formula  space group  system  method  absolute Seebeck coefficient S(T = 300 K) at doping level N = 1e+18 cm⁻³ [μV/K]  absolute Seebeck coefficient S(T = 300 K) at doping level N = 1e+19 cm⁻³ [μV/K]  absolute Seebeck coefficient S(T = 300 K) at doping level N = 1e+20 cm⁻³ [μV/K]  absolute Seebeck coefficient S(T = 300 K) at doping level N = 1e+21 cm⁻³ [μV/K]
KScS2  R-3m  mobile electrons  r2SCAN + spin-orbit coupling  -580  -382  -194  -61